Calculated properties

| compound | symmetry | functional | electronic permittivity | ionic permittivity | refractive index | birefringence | reflectance below the gap | electronic polarisability [Å³ per formula unit] |
|---|---|---|---|---|---|---|---|---|
| ilmenite-type MnO<sub>3</sub>V | #2 | r2SCAN+U and HSE06 | 5.80 | 13.8 | 2.41 | 0.368 | 0.171 | 7.79 |